trigonal ordered InP₀.₅As₀.₅ [P3m1], +1.2% biaxial strain parallel to (0001) by rev-vdW-DF2 → calculated E_gap 0.00 eV
orthorhombic CsRbK₂Zn₂O₄ [Amm2] by rMS-RPBEl → calculated E_gap 2.33 eV